Calculated properties

Cm(NO3)(OH)2 (P21)
functional: r2SCAN+rVV10 shifted to the HSE06 gap
n(589 nm) for E ⊥ bc: 1.75
refractive index along the b axis at 589 nm: 1.82
n (E ∥ c, λ = 589 nm): 1.90

Fe2RuGa (P4/mmm)
functional: DFT-r2SCAN
magnetic moment at the Fe site: 2.97 Bohr magnetons
magnetic moment at the Ru site: 0.84 Bohr magnetons
magnetic moment at the Ga site: -0.10 Bohr magnetons